Calculated properties

## 1T-hafnium(IV) selenide (No. 164)
PBE+D3(BJ) results
conventional cell volume: 72.92 Å³
number of formula units Z: 1

## NiAs-type scandium monotelluride
PET-OMat-S (machine-learned potential) results
unit cell volume: 103.9 Å³
number of atoms in the cell: 4

## orthorhombic Nb₂WRuO₈ (No. 35)
PET-OMat-S (machine-learned potential) results
cell volume (24 atoms): 285.0 Å³

## In3PAs2 (Pmm2)
PBEsol results
cell volume (12 atoms): 326.9 Å³

## tetragonal Hf₄ZnP (No. 97)
WC results
volume of the conventional unit cell (12 atoms): 217.5 Å³
volume per atom: 18.13 Å³

## Nb2OsB2 (P4/mnc)
PBE results
unit cell volume: 240.8 Å³
number of atoms in the cell: 20

## half-Heusler LiInSn (F-43m)
r2SCAN results
conventional cell volume (12 atoms): 303.8 Å³

## L12 ScPt3 (Pm-3m)
MS2 results
unit cell volume (4 atoms): 61.72 Å³

## hexagonal close-packed aluminium
revPBE+D3(BJ) results
unit cell volume: 30.41 Å³
number of atoms in the cell: 2

## TiHfCAs (P63mc)
PBEsol results
unit cell volume: 113.5 Å³
number of atoms in the cell: 8

## rhombohedral CaLa₃C₆ (No. 161)
r2SCAN results
unit cell volume (hexagonal axes, Z = 6): 1022 Å³

## orthorhombic SnCuS₂ (No. 53)
MS-PBEl results
cell volume (Z = 2): 161.3 Å³

## TiAu3 (I4/mmm)
rMS-RPBEl results
unit cell volume: 134.0 Å³
number of formula units Z: 2

## cubic Ba₂OsAlO₆ (No. 225)
r2SCAN results
remark: not the ground state
cell volume (Z = 4): 495.7 Å³

## rhombohedral Sr₈AuN₄ (No. 166)
PBEsol results
cell volume V (hexagonal axes, Z = 3): 1079 Å³

## orthorhombic Ca₂Pt₅AuAl₄ (No. 65)
HSE06 results
volume of the conventional unit cell: 430.1 Å³
number of formula units Z: 2